Simulation summary

compound	space group	case	functional	result
Al4C2SeS	I-4	B on C's site	r2SCAN, against HSE06's band edges	donor CTL below the CB minimum 1.47 eV; ionization energy of the deepest defect level, measured from the nearer band edge 0.82 eV; acceptor ionization energy 1.64 eV; classical capture barrier 0.87 eV; acceptor-related emission peak energy 1.22 eV
orpiment (As<sub>2</sub>S<sub>3</sub>)	P2<sub>1</sub>/c, #14	Ge-for-As substitution (GeAs)	r2SCAN+rVV10, against HSE06's band edges	donor CTL below the CB minimum 1.62 eV; acceptor ionization energy 1.16 eV; ionization energy of the deepest defect level, measured from the nearer band edge 1.16 eV; acceptor-related emission peak energy 0.94 eV; classical capture barrier 0.36 eV